{"formula": "trigonal ordered KMo₃Se₁.₅S₁.₅", "sg": "P3̄, no. 147", "xc": "r2SCAN+rVV10", "net spin moment [μ_B/atom]": 0.00}
{"formula": "La2Co2Rh3B4", "sg": "Fmmm", "case": "(010) surface", "xc": "DFT (r2SCAN)", "E_vac − E_F [eV]": 2.72}
{"formula": "In2S3", "sg": "R-3c", "case": "interstitial In, in the growth that favours it most", "xc": "r2SCAN with HSE06 band edges", "remark": "further charges may be stable", "energy of defect formation with the Fermi level at the gap centre [eV]": -1.44}
{"formula": "1T-PtSe₂", "case": "Se vacancy (V_Se) diffusion, path: the easiest that leads in all three directions", "xc": "r2SCAN+rVV10 on a learned potential's paths", "activation energy for migration in all three dimensions [eV]": 3.18}
{"formula": "Cu2InCl6", "sg": "C2/c", "xc": "r2SCAN+U+rVV10", "D(E_F) [per eV per atom]": 0.099}
{"formula": "rhombohedral AlSbSnTe₄", "sg": "R3m, no. 160", "xc": "r2SCAN+rVV10", "calculated bandgap [eV]": 0.00}
{"formula": "orthorhombic AlAuTe₂(010) surface", "sg": "Ibam, no. 72", "case": "Te termination above AuAl, from the bulk band edges", "xc": "r2SCAN+rVV10", "surface electron affinity (EA) [eV]": 4.03}
{"formula": "cubic Fe₄PdW", "sg": "F4̄3m, no. 216", "xc": "DFT (r2SCAN)", "W 5d partial density of states at the Fermi level per eV per W atom": 0.71, "Fe 3d partial density of states at the Fermi level per eV per Fe atom": 0.68, "Pd 4d partial density of states at the Fermi level per eV per Pd atom": 0.25}